Computed values

## tetragonal Hg3CdS2Te2 (P4/mmm, #123)
PBE results
unit-cell volume: 205.2 Å³
number of atoms in the cell: 8

## monoclinic Ba3La3As2PSe3 (Cm, #8)
HSE06 results
unit-cell volume (24 atoms): 781.5 Å³